First-principles data

formula & symmetry & system & functional & result \\
\hline
GeIBr2 & C2/m & at 2 gigapascals & MGGAC & hole conductivity effective mass (directional harmonic mean) 1.829 m_0 \\
Y2Pd4Zn3 & Cmce & - & DFT (r2SCAN) & intensity reflection coefficient at 450 nm 48 %; intensity reflection coefficient at 550 nm 55 %; intensity reflection coefficient at 633 nm 59 %; intensity reflection coefficient at 650 nm 60 % \\
Ba3SrSb2 & Immm & - & r2SCAN+rVV10 & G 15.8 GPa; E-modulus 39.8 GPa; Poisson's ratio ν 0.26; density 4.93 g/cm^3; modulus of hydrostatic compression 27.2 GPa; universal anisotropy index A^U 0.65 \\
NaIn(IO3)4 & P2_1/c & - & r2SCAN+rVV10 & ΔE_hull 0.0 meV per atom; E_coh per atom 3.20 eV atom⁻¹; density 5.21 g/cm^3; ΔH_f (incl. SOC) -0.756 eV atom⁻¹ \\